Computed values

Formula & Symmetry & System & Theory & Remark & Result & experimental value \\
\hline
A15 IrNb$_{3}$ & - & in the Nb$_{3}$Au lattice & PBEsol & - & electron-phonon coupling strength λ 0.612; electron MFP at 300 K 4.079 nm & - \\
BH$_{4}$Li & P4$_{2}$/nmc, #137 & - & r²SCAN & - & volume per atom 7.7 Å³/atom & - \\
GdScS3 & Pnma & - & PBE & - & magnetic moment per atom 0.00 μB/atom & - \\
wurtzite BeO & P6$_{3}$mc, #186 & - & PBEsol & - & D$_{calc}$ 3.015 g/cm3; ⟨d$_{NN}$⟩ 1.646 Å; a-axis lattice constant 2.696 Å; lattice parameter c 4.377 Å; average nearest-neighbor distance at the 4-coordinate Be site 1.648 Å & density = 3.01 g/cm³ (theoretical density), a = 2.699, c = 4.401 Å (hexagonal) \\
LiIr intermetallic & P$\bar{6}$m2, #187 & - & LDA & doubtful & ⟨v$_{F}$⟩ 5.140 10⁵ m/s & - \\
ScOs$_{2}$Ga intermetallic & Fm$\bar{3}$m, #225 & - & PBE & - & ΔE$_{f}$ -0.07 eV per atom & - \\
TlUF$_{6}$ (thallium uranium fluoride) & R$\bar{3}$m, #166 & - & r²SCAN & - & D$_{calc}$ 6.28 g/cm3; energy relative to competing phases -25 meV/atom; cohesive energy of the solid 5.00 eV per atom & - \\
Cl$_{2}$HMo & Cmcm, #63 & - & r2SCAN+U+rVV10 & - & D$_{calc}$ 3.33 g/cm3 & - \\
YAgMg intermetallic & P6$_{3}$/mmc, #194 & - & PET-MAD-S 1.6 (machine-learned potential) & - & Θ$_{D}$ (elastic) 219.0 K & - \\
VSnTe$_{4}$ (vanadium tin telluride) & P3m1, #156 & - & rVV10 & - & density of states N(E) averaged over approximately E$_{F}$ ± 0.2 eV 0.760 states/eV per atom; spin polarization near E$_{F}$ 51.79 %; maximum atom-resolved spin moment 1.613 μ_B & - \\
NSc$_{4}$Se$_{3}$ & Pm$\bar{3}$m, #221 & - & LDA & doubtful: it includes the strain energy of another functional's geometry & excess enthalpy over a mechanical mixture of Fm$\bar{3}$m ScSe and Fm$\bar{3}$m ScN 343.3 meV/atom & - \\
AuGaCl$_{4}$ (gold gallium chloride) & P$\bar{4}$2c, #112 & - & HSE06 & - & calculated minimum direct energy gap 3.56 eV & - \\
CY$_{2}$ electride & - & - & r²SCAN & - & c-axis resistivity–mean free path product 53.37 10⁻¹⁶ Ω m² & - \\
Mo2SeTe3 & P3m1 & -1% uniaxial strain along [11-20] & PET-MAD-S 1.6+D3(BJ) (machine-learned potential) & without LO-TO splitting & highest-frequency Γ mode without LO–TO splitting 315 cm-1 & - \\
Zr$_{2}$RuRh intermetallic & Fm$\bar{3}$m, #225 & - & isotropic Eliashberg theory in PBEsol & - & isotropic Eliashberg T$_{c}$ 2.6 K & - \\
K$_{2}$MnO$_{2}$ (potassium manganese oxide) & Ibam, #72 & - & r²SCAN & - & ΔE$_{f}$ -1.58 eV per atom & - \\
BGa$_{3}$P$_{4}$ & P$\bar{4}$3m, #215 & - & PBEsol & - & bulk modulus 99 GPa & - \\
Cl$_{2}$CoO$_{2}$Sr$_{2}$ & I4/mmm, #139 & - & r2SCAN+U+rVV10 & - & D$_{calc}$ 4.55 g/cm3; energy relative to competing phases -38 meV/atom & - \\
BrCl$_{2}$K & Pbca, #61 & - & r2SCAN+rVV10 & - & shear modulus G 4.8 GPa; elastic modulus (E) 12.8 GPa & - \\
Li$_{2}$CuSn intermetallic & F$\bar{4}$3m, #216 & - & PET-OMAD-S (machine-learned potential) & - & isotropic shear modulus μ (Hill approximation) 29.96 GPa; Hill Young's modulus E$_{H}$ 76.22 GPa; elastic stiffness constant C$_{11}$ 72.89 GPa; elastic stiffness constant C$_{12}$ 47.12 GPa; elastic stiffness constant C$_{44}$ 52.11 GPa; VRH Poisson's ratio 0.272 & - \\
CHfNZr & P4/mmm, #123 & - & r²SCAN & - & ΔE$_{f}$ -1.56 eV per atom & - \\
Ir$_{3}$S$_{4}$Sb & C2, #5 & - & r2SCAN+rVV10 & - & ΔE$_{f}$ -0.46 eV per atom & - \\
As$_{2}$O$_{8}$Pb$_{3}$ & P2$_{1}$/c, #14 & - & r2SCAN+rVV10 & - & D$_{calc}$ 7.69 g/cm3; energy relative to competing phases -64 meV/atom; cohesive energy of the solid 4.44 eV per atom & density = 7.8 g/cm³ \\
CaNi2B2 & I4/mmm & - & r²SCAN & - & calculated bandgap energy 0.00 eV & - \\